DFT results

LiAgHgSiSe3Te (No. 1)
functional: r²SCAN+SOC
unit cell volume (Z = 1): 209.8 Å³

Cd2P2O7 (No. 12)
functional: PET-MAD-S 1.6 (machine-learned potential)
unit cell volume: 274.2 Å³
number of atoms in the cell: 22

RhIr (No. 164)
functional: DFT (LDA)
cell volume: 54.45 Å³
number of formula units Z: 2

IrCu6 (No. 2)
functional: DFT-PBEsol
unit-cell volume: 82.81 Å³
number of formula units Z: 1

Pb5CdTe6 (No. 12)
functional: DFT-PBEsol
unit cell volume (Z = 2): 777.9 Å³
volume per atom: 32.41 Å³

VSnSe3Te (No. 6)
functional: r²SCAN+D3(BJ)
cell volume: 150.2 Å³
number of atoms in the cell: 6

KInH2O2 (No. 38)
functional: DFT-PBE
unit-cell volume: 193.6 Å³
number of formula units Z: 2
volume per atom: 16.13 Å³

Li2Co2(SO4)3 (No. 23)
functional: r²SCAN+U
unit cell volume (Z = 2): 491.0 Å³
volume per atom: 12.92 Å³

Y2C electride (No. 166)
functional: DFT-r2SCAN
volume of the conventional unit cell (hexagonal axes): 208.4 Å³
number of formula units Z: 3

half-Heusler LiZnP
functional: optB88-vdW
unit-cell volume (Z = 4): 193.5 Å³

Ag5Bi3Sb4 (No. 25)
functional: DFT (LDA)
unit cell volume: 287.2 Å³
number of atoms in the cell: 12

K2Ca(SO4)2 (No. 166)
functional: DFT-r2SCAN
cell volume (hexagonal axes, 39 atoms): 513.6 Å³
volume per atom: 13.17 Å³

Na3Fe6O10 (P1)
functional: r²SCAN+U
unit cell volume (Z = 1): 205.0 Å³
volume per atom: 10.79 Å³

FeCoPdNi (P4mm)
functional: DFT-PBE
unit cell volume: 49.84 Å³
number of atoms in the cell: 4

CsVTe3 (No. 20)
functional: MACE-MPA-0 (machine-learned potential)
remark: doubtful: it relaxed to a cell whose proportions differ from the given one's by over 8%
cell volume: 730.3 Å³
number of formula units Z: 4

Ra2BiO4 (No. 139)
functional: DFT-r2SCAN
conventional cell volume (Z = 2): 270.1 Å³
volume per atom: 19.29 Å³